optB88-vdW predicts that trigonal As2 In3 N1 (P3m1) has a cell volume of 150.9 Å³ and a number of formula units Z of 1.
PET-OMat-S (machine-learned potential) predicts that SiPd2 (I4/mmm) has a cell volume (Z = 2) of 86.23 Å³.
GFN1-xTB (tight binding) gives hexagonal boron phosphide (BP) (P63/mmc) a cell volume (Z = 2) of 62.98 Å³.
r2SCAN gives monoclinic Ca2 In1 Pt2 (C2/c) a cell volume (Z = 4) of 452.5 Å³ and a volume per atom of 22.63 Å³.
r²SCAN+U gives monoclinic Cd1 Cu1 O2 (C2/c) a cell volume (Z = 4) of 180.2 Å³.
PET-OMat-S (machine-learned potential) predicts that tetragonal Cl4 I2 Rb2 Te1 (I4/m) has a cell volume (18 atoms) of 712.7 Å³.
r2SCAN gives orthorhombic C1 Co2 Mn1 (Cmcm) a cell volume (Z = 4) of 168.8 Å³ and a volume per atom of 10.55 Å³.
r²SCAN+rVV10 gives monoclinic Ca1 Mn1 O8 S2 (C2/m) a cell volume of 302.7 Å³ and a number of atoms in the cell of 24.
LDA gives monoclinic ordered Mg0.5Cd0.25Zn0.25S (Cm) a cell volume (16 atoms) of 345.6 Å³.
PBEsol gives delta′-niobium mononitride (P63/mmc) a cell volume of 41.75 Å³ and a number of atoms in the cell of 4.
r²SCAN+rVV10 predicts that tetragonal Co1 Pd1 Ti6 (I4/mmm) has a cell volume of 247.1 Å³ and a number of atoms in the cell of 16.
r2SCAN gives monoclinic Li1 Mn1 O4 Ti1 (C2/c) a cell volume (Z = 4) of 293.4 Å³.
revPBE predicts that rock salt zirconium mononitride has a cell volume of 98.30 Å³, a number of atoms in the cell of 8 and a volume per atom of 12.29 Å³.
r²SCAN+rVV10 predicts that LaYGa2O6 (I-42m) has a cell volume (Z = 2) of 224.6 Å³ and a volume per atom of 11.23 Å³.
r²SCAN+U gives rutile CrO2 (P42/mnm) a cell volume (6 atoms) of 56.88 Å³.
PBE predicts that Zr2AlC MAX phase has a cell volume of 139.4 Å³ and a number of atoms in the cell of 8.